First-principles data

monoclinic Mg-Ir-Ga compound MgIrGa₃ in P2₁/m by r2SCAN => V_zz(Mg) 1.91 ×10²¹ V/m², asymmetry parameter of the electric field gradient at Mg 0.97, Mg quadrupolar coupling magnitude 9.20 MHz, highest pure quadrupole resonance frequency of magnesium 2.44 MHz
tetragonal Na₂GdTbO₄ (sodium gadolinium terbium oxide) in I-4m2 by r2SCAN (remark: 4f levels left out) => energy above the hull (EAH) 1 meV per atom, ρ 6.34 g cm⁻³, total magnetization excluding the 4f moments of terbium 0.00 μB per formula unit
SnGe4 in R3m, -0.8% uniaxial strain along [0001] by r2SCAN => minimum optical phonon frequency ω_min at the Γ point (imaginary modes negative) 39.33 cm⁻¹
rhombohedral Ga₃AlN₃P in R3m, N-site As (AsN), 1 in 12 by PBEsol => substitution energy E_sub 1.25 eV
monoclinic NaZnGaBr₄ (sodium zinc gallium bromide) in P2₁/m by r²SCAN+rVV10 => shortest Zn–Br distance 2.37 Å, shortest Na–Br distance 2.96 Å, shortest Ga–Br distance 2.97 Å
monoclinic PuFe₂Si₂ (plutonium iron silicide) in C2/m by r2SCAN => volume per atom 15.8 Å³ per atom
rhombohedral Sr₂Ca(AsO₄)₂ in R-3m by r2SCAN => V_zz(Sr) -10.5 ×10²¹ V/m², asymmetry parameter of the electric field gradient at Sr 0.00, Sr quadrupolar coupling magnitude 77.5 MHz, highest pure quadrupole resonance frequency of strontium 12.9 MHz, V_zz(Ca) -4.47 ×10²¹ V/m², asymmetry parameter of the electric field gradient at Ca 0.00
OsO₂/AlGaN₂(0001) by r2SCAN => energy per unit interface area -2.12 J/m2